Simulation summary

Calculations on AuBiK2 in Cmcm with LDA yield a unit cell volume (Z = 4) of 512.0 Å³ and a volume per atom of 32.00 Å³. With PET-MAD-S 1.6 (machine-learned potential), we obtain for TiNb2 in Cmcm a unit cell volume of 213.4 Å³, a number of atoms in the cell of 12 and a volume per atom of 17.79 Å³. Calculations on Ag5CdSn2 in Pmm2 with PET-OMAD-S (machine-learned potential) yield a unit cell volume of 149.8 Å³, a number of atoms in the cell of 8 and a volume per atom of 18.73 Å³. Calculations on Au2FeIn in Pmmm with r2SCAN yield a unit cell volume (Z = 1) of 68.84 Å³. Calculations on Br3ClMg2 in P2/m with SevenNet-0+D3(BJ) (machine-learned potential) yield a unit cell volume of 309.7 Å³, a number of formula units Z of 2 and a volume per atom of 25.81 Å³. With r2SCAN, we obtain for Pb2SnS2Te in P3m1 a unit cell volume of 171.2 Å³ and a number of atoms in the cell of 6. Calculations on NaCl-type GeTh with r2SCAN yield a unit cell volume of 226.1 Å³ and a number of formula units Z of 4. With PET-OMAD-S (machine-learned potential), we obtain for Bi2O2S in Pnnm a unit cell volume (Z = 2) of 174.1 Å³.